Pd2Pt6In (space group C2/m, No. 12) was studied in r2SCAN, where its spectral reflectance R(λ) at 450 nm equals 64 %, its spectral reflectance R(λ) at 550 nm equals 69 %, its spectral reflectance R(λ) at 633 nm equals 72 % and its spectral reflectance R(λ) at 650 nm equals 72 %.

Within r2SCAN, Ca2Ni6P5 (space group I4/mmm, No. 139) is found to have a spectral reflectance R(λ) at 450 nm of 37 %, a spectral reflectance R(λ) at 550 nm of 43 %, a spectral reflectance R(λ) at 633 nm of 41 % and a spectral reflectance R(λ) at 650 nm of 41 %.

MgPdPt3 (space group P21/m, No. 11) was studied in r2SCAN, where its spectral reflectance R(λ) at 450 nm equals 63 %, its spectral reflectance R(λ) at 550 nm equals 65 %, its spectral reflectance R(λ) at 633 nm equals 66 % and its spectral reflectance R(λ) at 650 nm equals 65 %.

Within r2SCAN, Sr2Pd5Si4 (space group Cmce, No. 64) is found to have a spectral reflectance R(λ) at 450 nm of 37 %, a spectral reflectance R(λ) at 550 nm of 47 %, a spectral reflectance R(λ) at 633 nm of 51 % and a spectral reflectance R(λ) at 650 nm of 52 %.

Within r2SCAN, Sr3Ni2In3 (space group C2/m, No. 12) is found to have a spectral reflectance R(λ) at 450 nm of 52 %, a spectral reflectance R(λ) at 550 nm of 55 %, a spectral reflectance R(λ) at 633 nm of 54 % and a spectral reflectance R(λ) at 650 nm of 55 %.

LaPd12Bi3 (space group P4/mmm, No. 123) was studied in r2SCAN, where its spectral reflectance R(λ) at 450 nm equals 58 %, its spectral reflectance R(λ) at 550 nm equals 60 %, its spectral reflectance R(λ) at 633 nm equals 60 % and its spectral reflectance R(λ) at 650 nm equals 60 %.

Within r2SCAN, Ti2MoAl3 (space group Cmmm) is found to have a spectral reflectance R(λ) at 450 nm of 51 %, a spectral reflectance R(λ) at 550 nm of 53 %, a spectral reflectance R(λ) at 633 nm of 55 % and a spectral reflectance R(λ) at 650 nm of 55 %.

Sr2PtSi3 (space group Fmmm) was studied in r2SCAN, where its spectral reflectance R(λ) at 450 nm equals 35 %, its spectral reflectance R(λ) at 550 nm equals 36 %, its spectral reflectance R(λ) at 633 nm equals 37 % and its spectral reflectance R(λ) at 650 nm equals 37 %.

MgPtBi (space group F-43m, No. 216) was studied in r2SCAN, where its spectral reflectance R(λ) at 450 nm equals 41 %, its spectral reflectance R(λ) at 550 nm equals 33 %, its spectral reflectance R(λ) at 633 nm equals 33 % and its spectral reflectance R(λ) at 650 nm equals 35 %.

Within r2SCAN, Zr5Ge2As2 (space group Cmce, No. 64) is found to have a spectral reflectance R(λ) at 450 nm of 40 %, a spectral reflectance R(λ) at 550 nm of 43 %, a spectral reflectance R(λ) at 633 nm of 46 % and a spectral reflectance R(λ) at 650 nm of 47 %.

Within r2SCAN, Tb2PtAl6Si4 (space group R-3m, No. 166) is found to have a spectral reflectance R(λ) at 450 nm of 45 %, a spectral reflectance R(λ) at 550 nm of 53 %, a spectral reflectance R(λ) at 633 nm of 54 % and a spectral reflectance R(λ) at 650 nm of 53 %.

Within r2SCAN, Ta2Fe3Rh (space group P63/mmc) is found to have a spectral reflectance R(λ) at 450 nm of 56 %, a spectral reflectance R(λ) at 550 nm of 61 %, a spectral reflectance R(λ) at 633 nm of 62 % and a spectral reflectance R(λ) at 650 nm of 62 %.

Within r2SCAN, Ruddlesden–Popper Sr4Ru3O10 (space group Cmce, No. 64) is found to have a spectral reflectance R(λ) at 450 nm of 21 %, a spectral reflectance R(λ) at 550 nm of 15 %, a spectral reflectance R(λ) at 633 nm of 17 % and a spectral reflectance R(λ) at 650 nm of 17 %.

Within r2SCAN, ZrCuZn2 (space group F-43m) is found to have a spectral reflectance R(λ) at 450 nm of 42 %, a spectral reflectance R(λ) at 550 nm of 45 %, a spectral reflectance R(λ) at 633 nm of 53 % and a spectral reflectance R(λ) at 650 nm of 54 %.

Within r2SCAN, Y2Zn2Sn (space group P4/mbm, No. 127) is found to have a spectral reflectance R(λ) at 450 nm of 50 %, a spectral reflectance R(λ) at 550 nm of 55 %, a spectral reflectance R(λ) at 633 nm of 54 % and a spectral reflectance R(λ) at 650 nm of 54 %.

La4BiTeS2 (space group Imma, No. 74) was studied in r2SCAN+rVV10, where its spectral reflectance R(λ) at 450 nm equals 29 %, its spectral reflectance R(λ) at 550 nm equals 26 %, its spectral reflectance R(λ) at 633 nm equals 24 % and its spectral reflectance R(λ) at 650 nm equals 23 %.